Calculated properties

Crystal	Symmetry	Case	Theory	Remark	Result
CaVAsO6	P-31c, No. 163	-	r2SCAN meta-GGA	-	main component V_zz of the EFG tensor at Ca -1.41 ×10²¹ V/m²; electric field gradient asymmetry η at the calcium nucleus 0.00; modulus of the calcium nuclear quadrupole coupling e²Qq/h 1.39 MHz; highest zero-field quadrupole resonance frequency of the Ca nuclei 0.298 MHz; main component V_zz of the EFG tensor at V 1.57 ×10²¹ V/m²; electric field gradient asymmetry η at the vanadium nucleus 0.00
InSbSe4	C2/m, No. 12	-	rVV10	-	crystallographic density D_x 5.643 g/cc; average nearest-neighbor distance 2.830 angstrom; unit-cell edge length a 11.48 angstrom; unit-cell edge length b 4.089 angstrom; c-axis lattice parameter 6.932 angstrom; lattice angle β of the conventional cell 92.10 degrees
amorphous Zn29.4Al14.2In2.3O54.1	-	-	r²SCAN+rVV10	a learned potential made the glass; this method failed its lab check; its conductivities tend to be low	κ at room temperature in the Allen-Feldman model 0.746 W/(m K); thermal diffusivity α at room temperature 0.292 mm²/s
BaTa2F11	Ibam	-	r2SCAN meta-GGA	-	degree of spin polarization of the current 100 %
niobium trisulfide-I	P-1, No. 2	W_Nb (site 2 of 2), 1 in 8	rVV10	-	energy of substitution 2.2 eV
Ca4ZnSi7	P-6m2, No. 187	-	DFT (PBEsol)	-	logarithmically averaged phonon energy ħω_log 15.4 meV; London penetration depth λ_L in the clean limit 64 nm; intrinsic coherence length ξ_0 69 nm; relative spread of the superconducting gap Δ_k across the Fermi surface 42 %; λ × mean-squared phonon energy 412 meV²
CsCrO3F	Cc	-	r2SCAN meta-GGA	-	calculated minimum direct band gap 3.18 eV
Mg2NbMoO6	R3	-	r²SCAN+U	-	Mg phonon band center 315 cm-1; Nb phonon band center 248 cm-1; Mo phonon band center 229 cm-1; O phonon band center 439 cm-1
SnHgSe2	-	isolated sheet, two layers, parallel, Se over Se	r²SCAN+D3(BJ)	doubtful	EA 4.2 eV
Ba2RhO4 (001) surface	I4/mmm, No. 139	outermost layer O, subsurface Ba	r2SCAN meta-GGA	-	site-projected magnetic moment of the outermost Rh atoms 0.56 μ_B
β-Al1.5Ga0.5O3–β-Al0.5Ga1.5O3 heterointerface (substrate: β-Al0.5Ga1.5O3(010))	-	-	a dielectric-dependent hybrid + spin-orbit coupling	-	conduction-band edge of β-Al0.5Ga1.5O3 above that of β-Al1.5Ga0.5O3 -1.010 eV; calculated band gap of β-Al1.5Ga0.5O3 6.785 eV; calculated band gap of β-Al0.5Ga1.5O3 5.583 eV
VHO	F-43m, No. 216	-	HSE06 hybrid DFT	-	calculated minimum direct band gap 3.79 eV
Sn2OFBr	Cmme	(110) surface, 7.7 Å film	HSE06 hybrid DFT	-	calculated energy gap 2.6 eV
Mn3Fe2Sn(PO4)6	P1, No. 1	-	r²SCAN+U	-	fractional change in magnetic moment per fractional change in volume 0.19; bulk modulus under hydrostatic loading 135 GPa
CaYS2	P4/mmm	-	r2SCAN meta-GGA	-	shear modulus of elasticity 53.7 GPa; Young's modulus (Y) 132 GPa; Poisson's coefficient ν 0.23; crystallographic density D_x 3.68 g/cc; bulk modulus under hydrostatic loading 80.9 GPa; universal anisotropy index A^U 0.79
Ca3ZnGa2	Cmmm, No. 65	-	r2SCAN meta-GGA	-	N_3d(E_F) of Ca in states/(eV·Ca atom) 0.38; N_3d(E_F) of Zn in states/(eV·Zn atom) 0.006; N_4s(E_F) of Ga in states/(eV·Ga atom) 0.033; N_4p(E_F) of Ga in states/(eV·Ga atom) 0.60
C14H12N2O2	Pc, No. 7	-	r²SCAN+rVV10	-	second-order elastic constant C44 4.8 GPa; second-order elastic constant C55 8.3 GPa; second-order elastic constant C66 7.3 GPa; second-order elastic constant C15 -2.6 GPa; second-order elastic constant C25 5.4 GPa; second-order elastic constant C35 -1.7 GPa
PbSi3CGe3	Pmm2, No. 25	-	MACE-MPA-0 (machine-learned potential)	-	lowest zone-center optical phonon frequency (negative if imaginary) 52.96 cm-1
Sn2Ge3C	P3m1, No. 156	-	r2SCAN meta-GGA	-	unit-cell edge length a 3.968 angstrom; c-axis lattice parameter 9.885 angstrom; crystallographic density D_x 5.757 g/cc; average nearest-neighbor distance 2.297 angstrom; minimum distance between any two atoms 2.001 angstrom
Hf2ZrRu3	P4/mmm	-	r2SCAN meta-GGA	-	second-order elastic constant C11 392 GPa; second-order elastic constant C12 109 GPa; second-order elastic constant C13 109 GPa; second-order elastic constant C33 393 GPa; second-order elastic constant C44 81.0 GPa; second-order elastic constant C66 81.8 GPa
Sc2InSe	R3m, No. 160	-	r2SCAN meta-GGA	-	shortest Sc–Se bond length 2.65 angstrom; shortest Sc–In bond length 3.10 angstrom
Na8Au3	R-3m, No. 166	-	r²SCAN+rVV10, for the best-conducting or the mean polarisation	above a zero of ε1 at 4.08 eV that is too damped to count	lowest plasmon resonance energy (max-conductivity or avg. polarization) 7.53 eV
AlGeS	R-3m, No. 166	at 300 K	r²SCAN+rVV10	-	a-axis κ_ph within one 100 nm crystallite 16 W/(m K); lattice thermal conductivity along the b axis within a single 100 nm grain 16 W/(m K); single-grain lattice thermal conductivity κ_l (c axis, 100 nm grain) 1.1 W/(m K)
La4ZnAg2Ga	R3m	R3m order with 25% unlike pairs	r2SCAN meta-GGA	-	DOS within ~0.4 eV of E_F 0.923 states/eV per atom; energy relative to the R-3m ordering with 100% unlike pairs -10.42 meV/atom